First-principles data

Q: What does r2SCAN give for BiCaLaO6Sr (Pc)?
A: The Sr root mean square displacement (1D RMSD) at 298 K is 0.089 Å, the Ca root mean square displacement (1D RMSD) at 298 K is 0.074 Å, the La root mean square displacement (1D RMSD) at 298 K is 0.080 Å, the Bi root mean square displacement (1D RMSD) at 298 K is 0.060 Å and the O root mean square displacement (1D RMSD) at 298 K is 0.097 Å.

Task: estimate the r2SCAN+U result for FeO6Sc2Sn (P1).
Answer: RMS atomic displacement (Fe, a axis, 298 K) 0.071 Å, √⟨u_b²⟩ of Fe at 298 K 0.072 Å, root mean square atomic displacement (Fe, ∥ c, 298 K) 0.080 Å, RMS atomic displacement (Sc, a axis, 298 K) 0.065 Å, √⟨u_b²⟩ of Sc at 298 K 0.066 Å and root mean square atomic displacement (Sc, ∥ c, 298 K) 0.070 Å

Task: estimate the r2SCAN result for B4Mn2Nb (Immm).
Answer: mean net atomic charge of Nb from Bader analysis 1.48 e, mean net atomic charge of Mn from Bader analysis 0.72 e and mean net atomic charge of B from Bader analysis -0.73 e

Task: estimate the r2SCAN result for Hg2(AsO4)F (C2/c).
Answer: computed minimum direct band gap with spin-orbit coupling 1.42 eV

Q: What does HSE06 give for PbFCl-type BrEuF (P4/nmm)?
A: The computed direct band gap is 3.28 eV.

Q: What does r2SCAN give for a film of In on Ge(001)?
A: The interfacial energy γ is 0.46 J/m2.

Q: What does r2SCAN+rVV10 give for Cu4Sc3Te6 (C2/m)?
A: The density is 6.26 g/cc, the E_coh is 4.13 eV/atom and the DOS(EF) is 0.381 per eV per atom.

Q: What does r2SCAN+rVV10 give for monolayer SnS on Ru(0001) (remark: the sheet didn't stay whole)?
A: The work per unit area to rigidly separate the interface is 2.972 J/m2, the interlayer spacing at the contact is 2.366 Å, the contact work function is 5.078 eV and the ΔE_vac on adding the sheet is -0.717 eV.